Formula; Space group; Method; Energy of mixing from FrPbF3 and FrBaF3 in the R3c structure [meV/atom]
Fr2BaPbF6; R3, rhombohedral; N12; 2.537